Computed values

the sodium lithium aluminum arsenide Na₂LiAlAs₂ in Ibam was studied in r2SCAN, where its energy above the convex hull equals 9 meV per atom, its cohesive energy equals 2.94 eV per atom and its D_calc equals 3.08 g/cm3.
Within r2SCAN, Sr3Sn2S7 in Pbam is found to have an energy above the convex hull of 19 meV per atom, a cohesive energy of 4.20 eV per atom, a D_calc of 4.05 g/cm3 and an E_form (SOC) of -1.480 eV per atom. When Sr3Sn2S7 (orthorhombic, Cmc21) is measured, the density is 4.31 g/cm³ (X-ray density).
orthorhombic Tl₂Ba₂CuO₆ in Cmce was studied in r²SCAN+U, where its energy above the convex hull equals 0.0 meV per atom, its D_calc equals 7.88 g/cm3 and its E_form (SOC) equals -1.658 eV per atom. Experimentally, Tl2Ba2CuO6 (I4/mmm) has a density of 8.06 g/cm³.
the radium rhodium niobium oxide Ra₂RhNbO₆ in Fm-3m was studied in r2SCAN, where its energy above the convex hull equals 0.0 meV per atom, its cohesive energy equals 5.75 eV per atom, its D_calc equals 8.96 g/cm3 and its E_form (SOC) equals -2.565 eV per atom.
Within r2SCAN, the cesium rubidium palladium fluoride CsRb₂PdF₅ in P4/mbm is found to have an energy above the convex hull of 0.0 meV per atom, a cohesive energy of 3.69 eV per atom and a D_calc of 4.60 g/cm3.
Within r2SCAN, the magnesium platinum oxide Mg₂Pt₃O₈ in C2/m is found to have an energy above the convex hull of 35 meV per atom, a cohesive energy of 4.66 eV per atom, a D_calc of 8.37 g/cm3 and an E_form (SOC) of -1.356 eV per atom.
Cs2CaH4 in I4/mmm was studied in r2SCAN, where its energy above the convex hull equals 0.0 meV per atom, its cohesive energy equals 2.28 eV per atom and its D_calc equals 3.15 g/cm3.
the lithium protactinium iridium oxide Li₂PaIrO₆ in R-3 was studied in r2SCAN, where its energy above the convex hull equals 71 meV per atom, its cohesive energy equals 5.65 eV per atom, its D_calc equals 7.67 g/cm3 and its E_form (SOC) equals -2.309 eV per atom.
Within r²SCAN+rVV10, the copper uranium tin sulfide CuUSn₂S₅ in Cmc2₁ is found to have an energy above the convex hull of 64 meV per atom, a cohesive energy of 4.48 eV per atom, a D_calc of 5.52 g/cm3 and an E_form (SOC) of -0.879 eV per atom.
Within r2SCAN, KMoO₃F in P2₁/m is found to have an energy above the convex hull of 6 meV per atom, a cohesive energy of 5.07 eV per atom and a D_calc of 3.52 g/cm3.
Cs₂Li₂HfPo₄ in C222 was studied in r²SCAN+rVV10, where its energy above the convex hull equals 0.0 meV per atom, its cohesive energy equals 3.36 eV per atom, its D_calc equals 6.10 g/cm3 and its E_form (SOC) equals -0.919 eV per atom.
Within r²SCAN+rVV10, Na₃I₂Cl in Immm is found to have an energy above the convex hull of 33 meV per atom, a cohesive energy of 2.93 eV per atom, a D_calc of 3.41 g/cm3 and an E_form (SOC) of -1.654 eV per atom.
C15H13NO5 in P1 was studied in r²SCAN+rVV10, where its energy above the convex hull equals 308 meV per atom, its cohesive energy equals 5.06 eV per atom and its D_calc equals 1.55 g/cm3.
Within r²SCAN+rVV10, the potassium strontium bromide KSr₃Br₇ in Cmcm is found to have an energy above the convex hull of 84 meV per atom, a cohesive energy of 3.83 eV per atom and a D_calc of 3.60 g/cm3.
the lithium erbium indium chloride LiErIn₂Cl₆ in P2₁/c was studied in r²SCAN+rVV10 (remark: 4f levels left out), where its energy above the convex hull equals 12 meV per atom and its D_calc equals 3.98 g/cm3.
Cs2LiInF6 in Fm-3m was studied in r2SCAN, where its energy above the convex hull equals 24 meV per atom, its cohesive energy equals 4.06 eV per atom and its D_calc equals 5.08 g/cm3.
NH4Ge3O4(BO4) in P-1 was studied in r2SCAN, where its energy above the convex hull equals 7 meV per atom, its cohesive energy equals 4.74 eV per atom and its D_calc equals 3.44 g/cm3.
Within r²SCAN+U, CoPO₄ in Pna2₁ is found to have an energy above the convex hull of 68 meV per atom and a D_calc of 2.90 g/cm3.
Within r2SCAN, NiInIO₆ in P4₂nm is found to have an energy above the convex hull of 2 meV per atom, a cohesive energy of 3.76 eV per atom, a D_calc of 6.36 g/cm3 and an E_form (SOC) of -0.931 eV per atom.
Within r²SCAN+U, the copper indium fluoride Cu₂InF₆ in Pnnm is found to have an energy above the convex hull of 95 meV per atom and a D_calc of 4.83 g/cm3.
Within r2SCAN, Cs2AgAl3F12 in R-3m is found to have an energy above the convex hull of 0.0 meV per atom, a cohesive energy of 4.87 eV per atom and a D_calc of 4.28 g/cm3.
Within r2SCAN, the magnesium niobium oxide Mg₃Nb₆O₁₁ in P-3m1 is found to have an energy above the convex hull of 0.0 meV per atom, a cohesive energy of 6.43 eV per atom and a D_calc of 5.66 g/cm3.
Within r2SCAN, the radium zinc fluoride Ra₂ZnF₆ in I4/mmm is found to have an energy above the convex hull of 0.0 meV per atom, a cohesive energy of 4.69 eV per atom, a D_calc of 7.29 g/cm3 and an E_form (SOC) of -3.609 eV per atom.
Within r²SCAN+rVV10, CuAsF₅ in C2/c is found to have an energy above the convex hull of 59 meV per atom, a cohesive energy of 3.71 eV per atom and a D_calc of 4.25 g/cm3.
Within r2SCAN, the silver gold gallium oxide AgAuGa₂O₄ in P-6m2 is found to have an energy above the convex hull of 4 meV per atom, a cohesive energy of 4.29 eV per atom, a D_calc of 8.79 g/cm3 and an E_form (SOC) of -1.375 eV per atom.
Within r²SCAN+U+rVV10, the potassium aluminum vanadium chloride KAlVCl₆ in P-31c is found to have an energy above the convex hull of 46 meV per atom and a D_calc of 2.37 g/cm3.
Within r²SCAN+rVV10, RbAs₂S₄ in P-1 is found to have an energy above the convex hull of 4 meV per atom, a cohesive energy of 3.26 eV per atom and a D_calc of 3.47 g/cm3.
Within r²SCAN+U, ZnCo(PO₄)(OH) in P-1 is found to have an energy above the convex hull of 0.0 meV per atom and a D_calc of 3.70 g/cm3.
Within r2SCAN, Ag₂Ta₂(P₂O₇)₃ in P6₃/m is found to have an energy above the convex hull of 0.0 meV per atom, a cohesive energy of 5.60 eV per atom, a D_calc of 4.00 g/cm3 and an E_form (SOC) of -2.321 eV per atom.
the cesium iron plutonium chloride CsFe₂PuCl₈ in C2 was studied in r²SCAN+U+rVV10, where its energy above the convex hull equals 108 meV per atom, its D_calc equals 3.52 g/cm3 and its E_form (SOC) equals -1.714 eV per atom.
Within r2SCAN, the lithium cerium sulfide Li₂CeS₃ in C2/c is found to have an energy above the convex hull of 14 meV per atom, a cohesive energy of 4.44 eV per atom and a D_calc of 3.42 g/cm3.
Within r²SCAN+rVV10, CuAsTe2 in Pnma is found to have an energy above the convex hull of 39 meV per atom, a cohesive energy of 3.05 eV per atom, a D_calc of 6.14 g/cm3 and an E_form (SOC) of 0.006 eV per atom.